Calculated properties

[r²SCAN+rVV10] trigonal CdSn3As2 [P3m1]: K0 = 49 GPa
[r2SCAN] orthorhombic CaMgGa4 [Immm]: ε2^inter(0.5 eV) = 20, ε2^inter(0.75 eV) = 13, ε2^inter(1 eV) = 26, ε2^inter(1.25 eV) = 28, ε2^inter(1.5 eV) = 32, ε2^inter(2 eV) = 46
[r2SCAN] monoclinic Cu5Au2Zn5 [C2/m]: volume-normalised absorption cross-section of a small spherical particle in water over 400–700 nm = 23 μm²/μm³, volume-normalised absorption cross-section of a small spherical particle in water over 700–1350 nm = 1.1 μm²/μm³
[r2SCAN] tetragonal La2PdCu3P4 [P-4m2]: 5d-projected electron count per La site in the occupied bands = 2.2, 4f-projected electron count per La site in the occupied bands = 0.2, occupied La 4f band centre relative to EF = -2.03 eV, 4d-projected electron count per Pd site in the occupied bands = 9.3, occupied Pd 4d band centre relative to EF = -3.38 eV, 3d-projected electron count per Cu site in the occupied bands = 9.7
[HSE06] monoclinic Ni2CuAl4 [C2/m]: density of states within about 0.2 eV of the Fermi energy = 0.252 states/eV per atom
[r2SCAN] tetragonal Mn4CoAu [P4_2/mmc]: degree of spin polarisation of a current flowing in the best direction = 7 %, maximum altermagnetic spin splitting = 0.60 eV, average altermagnetic (AM) splitting of opposite-spin bands = 0.098 eV, energy of the lowest non-altermagnetic order relative to the lowest altermagnetic order = 18.0 meV per magnetic atom
[r²SCAN+rVV10] hexagonal La5Te3 [P6_3/mcm]: heat of formation = -1.34 eV/atom
[SCAN] chalcopyrite CuAlS2, B(Al), 25% B: theoretical maximum gap around the Fermi energy = 2.166 eV, theoretical occupied-unoccupied gap = 2.166 eV [experiment: undoped CuAlS2 (chalcopyrite, I-42d): band gap 3.49 eV (300 K, direct, electroreflectance)]
[PBEsol] MgCdZnTe3 [P63mc]: K0 = 41 GPa
[r2SCAN] rhombohedral HfNb2Co9 [R-3m]: electronic density of states N(EF) with SO coupling = 1.11 per eV per atom, atomisation energy per atom including spin-orbit effects = 5.11 eV/atom
[AM05] cubic In8P7As [F-43m]: me* = 0.04 m0
[r2SCAN] rhombohedral Ca2Pd3Cu [R-3m]: real part of the relative permittivity at 633 nm = -5.1, optical dielectric constant (imaginary part, 633 nm) = 18
[r2SCAN] orthorhombic CrNi5 [Cmmm]: volume-normalised absorption cross-section of a small spherical particle in water over 400–700 nm = 12 μm²/μm³, volume-normalised absorption cross-section of a small spherical particle in water over 700–1350 nm = 3.0 μm²/μm³
[r²SCAN+rVV10] hexagonal BaCuAs [P6_3/mmc]: Ba 5d projected DOS at the Fermi level (states/eV per Ba atom) = 0.11, Cu 3d projected DOS at the Fermi level (states/eV per Cu atom) = 0.019, As 4s projected DOS at the Fermi level (states/eV per As atom) = 0.00, As 4p projected DOS at the Fermi level (states/eV per As atom) = 0.050
[PBEsol+DMFT] MgTi3C [Pm-3m], on the lattice of MgZr3C: largest long-lived d-shell local moment in the paramagnetic state = 0.230 μB, instantaneous d-shell moment (maximum over sites) = 1.687 μB, quasiparticle mass enhancement factor m*/mb = 1.314
[r²SCAN+U] tetragonal CrTiIrO6 [P4_2nm]: Cr magnetic moment = 2.24 μB, Ir magnetic moment = -0.69 μB
[r²SCAN with HSE06 band edges] orthorhombic Mg3WN4 [Pmn2_1], W(i), in the growth that favours it most: defect formation energy with EF halfway between the VBM and CBM = 7.37 eV
[HSE06] A15 Nb3Sn, Ag(Sn), 1 in 8: ΔE_sub = 2.37 eV
[r²SCAN+U+rVV10] monoclinic NiGa2Cl8 [C2/c]: mh at 14° to the (001) plane normal = 6.9 m0, mh* (∥ b) = 9.8 m0, valence-band hole effective mass at an angle of 14° to a = 15 m0
[r²SCAN with spin–orbit coupling] orthorhombic Sc5MnIr6 [Immm]: magnetic hardness parameter κ = 1.86, BH_max limit = 15 kJ/m³, net spin magnetization = 0.28 T
[HSE06] trigonal YbFeTeO6 [P-31c]: maximum absolute local magnetic moment on Fe (atomic-sphere integration) = 4.06 μB, maximum absolute local magnetic moment on Yb (atomic-sphere integration) = 0.98 μB
[r2SCAN] hexagonal RbNaHg4 [P6/mmm]: width of the hyperbolic frequency range = 0.44 eV, absorptive part ε2 of the interband dielectric function averaged from 800 to 2500 nm = 4.9
[r2SCAN] cubic Be4Te3Se [P-43m]: volume = 21.2 Å³/atom
[r²SCAN+rVV10] tetragonal K2GaCl4F [P4/mmm]: heat of formation = -2.14 eV/atom
[r2SCAN] rhombohedral Mg2AuZn3 [R-3m]: lowest Γ-point phonon frequency excluding acoustic modes (imaginary reported as negative) = 51.74 cm^-1
[r2SCAN] tetragonal NbVMn2 [P4/mmm]: real part of the relative permittivity at 633 nm = 5.9, optical dielectric constant (imaginary part, 633 nm) = 18
[r2SCAN] tetragonal GdYbV2O8 [I-4m2]: electron DOS effective mass = 28 m0, effective density of states for electrons at T = 300 K = 3.7e+21 per cm³, energy offset of the next same-spin conduction band = 2.32 eV, hole effective mass = 28 m0, DOS effective mass m*_DOS (holes) = 19 m0, NV (300 K) = 2.1e+21 per cm³
[HSE06] polar orthorhombic HfO2 [Pca2_1], Sn hopping between interstitial positions, neutral charge state: migration energy along [1 0 0] = 1.54 eV
[HSE06+BSE] β-KrF2 [P42/mnm], at 3 GPa: binding energy Eb of the lowest-energy direct exciton = 4.141 eV, energy of the first bright exciton = 4.533 eV
[r2SCAN] monoclinic Ca2PtSi2 [C2/m]: CIE 1976 lightness = 74, colour parameter a* = 0.00, CIELAB b* = 11, chroma in the CIE L*a*b* colour space = 11
[r2SCAN] orthorhombic SrCaCuAu [Amm2] (remark: metallic, and in good metals electrons carry most of the heat): κel at 300 K from the Wiedemann–Franz relation = 44 W/mK, Pugh's ratio B/G = 2.16, longitudinal wave speed cL = 3.29 km/s, transverse sound velocity = 1.76 km/s, Debye sound velocity vD = 1.97 km/s, characteristic Debye temperature Θ = 196 K, minimum phonon thermal conductivity = 0.42 W/mK
[r2SCAN] trigonal Sc2HfIr2 [P-3m1]: volume-normalised absorption cross-section of a small spherical particle in water over 400–700 nm = 13 μm²/μm³, volume-normalised absorption cross-section of a small spherical particle in water over 700–1350 nm = 6.5 μm²/μm³